{"compound": "MnSrBaS3", "space_group": "Pnma, no. 62", "system": "temperature: 600 K", "method": "r²SCAN+rVV10", "50% thermal conductivity accumulation frequency [1/cm]": 42, "90% thermal conductivity accumulation frequency [1/cm]": 110}
{"compound": "barium zirconium trisilicate", "space_group": "P-6c2, no. 188", "system": "temperature: 600 K", "method": "r2SCAN", "50% thermal conductivity accumulation frequency [1/cm]": 52, "90% thermal conductivity accumulation frequency [1/cm]": 355}
{"compound": "WPdSrO6", "space_group": "P312, no. 149", "system": "temperature: 300 K", "method": "r2SCAN", "50% thermal conductivity accumulation frequency [1/cm]": 60, "90% thermal conductivity accumulation frequency [1/cm]": 148}
{"compound": "pyrochlore indium pyrosilicate", "system": "temperature: 600 K", "method": "r2SCAN", "50% thermal conductivity accumulation frequency [1/cm]": 205, "90% thermal conductivity accumulation frequency [1/cm]": 600}
{"compound": "ZnBeTe2", "space_group": "Pmc21", "system": "at 300 K", "method": "r²SCAN+rVV10", "50% thermal conductivity accumulation frequency [1/cm]": 41, "90% thermal conductivity accumulation frequency [1/cm]": 91}
{"compound": "DyK3Si2O7", "space_group": "P6_3/mcm, no. 193", "system": "temperature: 300 K", "method": "r2SCAN", "50% thermal conductivity accumulation frequency [1/cm]": 51, "90% thermal conductivity accumulation frequency [1/cm]": 300}
{"compound": "IrAuS2", "space_group": "R-3m, no. 166", "system": "temperature: 300 K", "method": "r2SCAN", "50% thermal conductivity accumulation frequency [1/cm]": 62, "90% thermal conductivity accumulation frequency [1/cm]": 134}
{"compound": "In3ScS6", "space_group": "R3, no. 146", "system": "temperature: 300 K", "method": "r2SCAN", "50% thermal conductivity accumulation frequency [1/cm]": 41, "90% thermal conductivity accumulation frequency [1/cm]": 108}
{"compound": "calcite lutetium orthoborate", "space_group": "R-3c, no. 167", "system": "temperature: 300 K", "method": "r2SCAN", "50% thermal conductivity accumulation frequency [1/cm]": 55, "90% thermal conductivity accumulation frequency [1/cm]": 145}
{"compound": "V2La5O12", "space_group": "C2, no. 5", "system": "temperature: 300 K", "method": "r²SCAN+U", "50% thermal conductivity accumulation frequency [1/cm]": 60, "90% thermal conductivity accumulation frequency [1/cm]": 212}
{"compound": "Y6NiSi2S14", "space_group": "P3", "system": "at 300 K", "method": "r2SCAN", "50% thermal conductivity accumulation frequency [1/cm]": 44, "90% thermal conductivity accumulation frequency [1/cm]": 92}
{"compound": "boron nitride", "space_group": "P-6m2, no. 187", "system": "temperature: 600 K", "method": "r²SCAN+rVV10", "50% thermal conductivity accumulation frequency [1/cm]": 499, "90% thermal conductivity accumulation frequency [1/cm]": 831}
{"compound": "zircon-type thulium orthovanadate", "system": "temperature: 300 K", "method": "r2SCAN", "50% thermal conductivity accumulation frequency [1/cm]": 65, "90% thermal conductivity accumulation frequency [1/cm]": 195}
{"compound": "Ti2MnO5", "space_group": "C2/c, no. 15", "system": "temperature: 600 K", "method": "r²SCAN+U", "50% thermal conductivity accumulation frequency [1/cm]": 80, "90% thermal conductivity accumulation frequency [1/cm]": 306}
{"compound": "MnOF", "space_group": "Imma", "system": "at 300 K", "method": "r²SCAN+U", "50% thermal conductivity accumulation frequency [1/cm]": 89, "90% thermal conductivity accumulation frequency [1/cm]": 300}